## RbHgAs (P6₃/mmc)
r²SCAN+rVV10 results
magnetic moment: 0.0 μB/atom

## Ca₂PCl (R3̄m)
r²SCAN+rVV10 results
magnetic moment: 0.0 μB/atom

## BaSrFe4O8 (P-31m)
r2SCAN meta-GGA results
magnetic moment: 0.0 μB/atom

## HoHg₂ (P6̄2m)
DFT (PBEsol) results
remark: 4f moments left out
magnetic moment: 0.0 μB/atom

## CoPt (Pnma)
DFT (PBE) results
magnetic moment: 1.2 μB/atom
experiment: CoPt (CuAu type, P4/mmm): saturation moment per atom = 1 μB (0 K, ordered state)

## Ba₂Mo₃N₇ (P4̄2₁m)
r2SCAN meta-GGA results
remark: the magnetic order is undecided
magnetic moment: 0.1 μB/atom

## LiBaVO₄ (Cc)
r²SCAN+rVV10 results
magnetic moment: 0.0 μB/atom

## FeCo₂Ge₆ (P3̄m1)
r2SCAN meta-GGA results
magnetic moment: 0.0 μB/atom

## YbBiSb (Cmcm)
DFT (PBE) results
magnetic moment: 0.0 μB/atom

## MnSe (Pm3̄m)
DFT (PBE) results
magnetic moment: 0.0 μB/atom

## CaThIr (P2₁/m)
r²SCAN+rVV10 results
magnetic moment: 0.0 μB/atom

## PSI₃ (P2₁/m)
optB86b-vdW results
magnetic moment: 0.0 μB/atom